First-principles data

At the PBE level, BeHg2S2Se [P3m1, No. 156] shows a cell volume (Z = 1) of 141.4 Å³.
At the PET-OMat-S (machine-learned potential) level, LiFeP [P4/nmm, No. 129] shows a cell volume (Z = 2) of 79.80 Å³.
At the PET-OMat-S (machine-learned potential) level, Co3Pd [P-6m2, No. 187] shows a cell volume (4 atoms) of 48.58 Å³ and a volume per atom of 12.15 Å³.
According to r²SCAN, Ir5Bi [P2_1/m, No. 11] has a cell volume (48 atoms) of 828.5 Å³.
At the MACE-MPA-0 (machine-learned potential) level, BiGaO2S [P4mm, No. 99] shows a cell volume of 81.65 Å³ and a number of formula units Z of 1.
At the PBE level, NaSnHBr2 [P4/mmm, No. 123] shows a cell volume of 141.4 Å³ and a number of atoms in the cell of 5.
According to PBEsol, VW [Cmmm, No. 65] has a cell volume (4 atoms) of 57.36 Å³.
At the r²SCAN level, CoFe2N3 [Imm2, No. 44] shows a cell volume (Z = 2) of 126.1 Å³ and a volume per atom of 10.51 Å³.
At the PBE level, RbCrF3 [I4/mcm, No. 140] shows a cell volume (20 atoms) of 327.0 Å³.
According to PET-OMAD-S (machine-learned potential), ordered In0.75Ga0.25N [R3m, No. 160] has a cell volume (hexagonal axes) of 347.8 Å³, a number of atoms in the cell of 24 and a volume per atom of 14.49 Å³.
At the r²SCAN level, Zr2Mo5CrN8 [P2/m] shows a cell volume (Z = 1) of 165.0 Å³ and a volume per atom of 10.31 Å³.
According to r²SCAN, Ni7B [R-3] has a cell volume (hexagonal axes) of 242.2 Å³ and a number of formula units Z of 3.
At the r2SCAN+U level, Rb2Fe2O5 [I2_13, No. 199] shows a cell volume (36 atoms) of 655.2 Å³.
At the r²SCAN level, Ac3O4I [P4/mmm, No. 123] shows a cell volume (8 atoms) of 185.8 Å³.
At the r²SCAN level, MnIr5Ga4 [P4/mmm] shows a cell volume (10 atoms) of 139.0 Å³.
At the r²SCAN level, TiSb4 [Cmmm] shows a cell volume of 267.3 Å³ and a number of atoms in the cell of 10.
At the r²SCAN level, AgScS2 [Fd-3m] shows a cell volume of 1242 Å³, a number of atoms in the cell of 64 and a volume per atom of 19.40 Å³.
According to r²SCAN, BaHf5Sn3 [Pbcm, No. 57] has a cell volume (72 atoms) of 2007 Å³.
According to PBEsol, LiNbO3-type ZnGeO3 [R3c] has a cell volume (hexagonal axes) of 286.7 Å³ and a number of formula units Z of 6.
According to PBEsol, Zr2SiC [P6_3/mmc, No. 194] has a cell volume (8 atoms) of 126.5 Å³.
At the r2SCAN+rVV10 level, Cu2O [Pn-3m, No. 224] shows a cell volume (6 atoms) of 75.66 Å³.
At the HSE06 level, BaHfP2 [R-3m, No. 166] shows a cell volume (hexagonal axes, Z = 3) of 294.0 Å³ and a volume per atom of 24.50 Å³.
At the r2SCAN+rVV10 level, Y7Cu3Te12 [P1, No. 1] shows a cell volume (22 atoms) of 674.3 Å³.
At the PBE level, RuCu [R-3m, No. 166] shows a cell volume (hexagonal axes, Z = 3) of 79.31 Å³ and a volume per atom of 13.22 Å³.
According to r²SCAN, HfPd2NiGe2 [P-4m2, No. 115] has a cell volume (Z = 1) of 96.58 Å³ and a volume per atom of 16.10 Å³.
According to r²SCAN, Na2AgNiF6 [P2_1/c, No. 14] has a cell volume (20 atoms) of 251.6 Å³.
According to SOGGA, Ca2Se3 [I4_1md, No. 109] has a cell volume (20 atoms) of 469.0 Å³ and a volume per atom of 23.45 Å³.
According to optB88-vdW, rhombohedral graphite (C) [R-3m, No. 166] has a cell volume (hexagonal axes) of 52.09 Å³ and a number of atoms in the cell of 6.
According to r²SCAN, Na3La2PaS6 [C2/m, No. 12] has a cell volume (24 atoms) of 594.0 Å³.
According to r²SCAN, Mn3WO6 [R3] has a cell volume (hexagonal axes) of 339.0 Å³ and a number of atoms in the cell of 30.
At the PET-OMAD-S (machine-learned potential) level, ZnCPN [Fdd2, No. 43] shows a cell volume (64 atoms) of 1133 Å³.
At the r²SCAN level, La2ZrO5 [R-3m, No. 166] shows a cell volume (hexagonal axes) of 333.6 Å³ and a number of formula units Z of 3.